{"formula": "4H-SiC", "sg": "P63mc", "case": "F on C's site next to N on C's site", "xc": "HSE06", "remark": "F_C–N_C(+4) may not be converged; shallow levels aren't counted", "highest stable charge state q_max [e]": 4}
{"formula": "cubic BAs", "sg": "F-43m", "case": "Si on B's site next to a vacancy of B", "xc": "HSE06", "remark": "shallow levels aren't counted", "highest stable charge state q_max [e]": 1, "most negative stable charge state [e]": -2}
{"formula": "zinc telluride (ZnTe)", "case": "chlorine dopant on a tellurium site paired with a chlorine dopant on a tellurium site (Cl_Te–Cl_Te)", "xc": "HSE06", "remark": "shallow levels aren't counted", "highest stable charge state q_max [e]": 2}
{"formula": "germanium (Ge)", "case": "oxygen in an interstitial position paired with bismuth on a lattice site (O_i–Bi_Ge)", "xc": "HSE06", "remark": "shallow levels aren't counted", "highest stable charge state q_max [e]": 1}
{"formula": "gallium nitride (GaN)", "case": "germanium dopant on a gallium site paired with a carbon dopant on a nitrogen site (Ge_Ga–C_N)", "xc": "HSE06", "remark": "shallow levels aren't counted", "highest stable charge state q_max [e]": 1, "most negative stable charge state [e]": 0}
{"formula": "monoclinic IGZO (InGaZnO4)", "sg": "No. 10", "case": "antisite zinc on the gallium sublattice paired with antisite gallium on the zinc sublattice (Zn_Ga–Ga_Zn), chemically ordered alloy", "xc": "HSE06", "remark": "shallow levels aren't counted", "highest stable charge state q_max [e]": 1, "most negative stable charge state [e]": 0}
{"formula": "silicon (Si)", "case": "carbon in an interstitial position paired with sulfur on a lattice site (C_i–S_Si)", "xc": "HSE06", "remark": "S_Si–C_i can rearrange into a lower defect; shallow levels aren't counted", "highest stable charge state q_max [e]": 1}
{"formula": "MgO", "sg": "Fm-3m", "case": "Al on Mg's site next to Sc on Mg's site", "xc": "HSE06", "remark": "shallow levels aren't counted", "highest stable charge state q_max [e]": 2, "most negative stable charge state [e]": 1}
{"formula": "sphalerite (zinc sulfide)", "case": "sulfur monovacancy (V_S)", "xc": "HSE06", "remark": "shallow levels aren't counted", "highest stable charge state q_max [e]": 2, "most negative stable charge state [e]": -2}
{"formula": "rutile SnO2", "sg": "P42/mnm", "case": "vacancy of O next to interstitial H", "xc": "HSE06", "remark": "shallow levels aren't counted", "highest stable charge state q_max [e]": 3}
{"formula": "zinc oxide (ZnO)", "case": "sodium dopant on a zinc site paired with a nitrogen dopant on an oxygen site (Na_Zn–N_O)", "xc": "HSE06", "remark": "N_O–Na_Zn(+4) may not be converged; shallow levels aren't counted", "highest stable charge state q_max [e]": 4}
{"formula": "baddeleyite-type hafnium oxide", "case": "lithium in an interstitial position paired with a zirconium dopant on a hafnium site (Li_i–Zr_Hf)", "xc": "HSE06", "remark": "shallow levels aren't counted", "highest stable charge state q_max [e]": 1}
{"formula": "aluminum nitride (AlN)", "case": "lithium dopant on an aluminum site paired with a carbon dopant on a nitrogen site (Li_Al–C_N)", "xc": "HSE06", "remark": "C_N–Li_Al(+5) can rearrange into a lower defect; C_N–Li_Al(+5) may not be converged; C_N–Li_Al can rearrange into a lower defect; shallow levels aren't counted", "highest stable charge state q_max [e]": 5}
{"formula": "cubic indium oxide", "case": "oxygen monovacancy (V_O)", "xc": "HSE06", "remark": "shallow levels aren't counted", "highest stable charge state q_max [e]": 2, "most negative stable charge state [e]": 1}
{"formula": "hafnon (hafnium silicate)", "case": "antisite silicon on the hafnium sublattice paired with a lanthanum dopant on a hafnium site (Si_Hf–La_Hf)", "xc": "HSE06", "remark": "shallow levels aren't counted", "highest stable charge state q_max [e]": 2, "most negative stable charge state [e]": -3}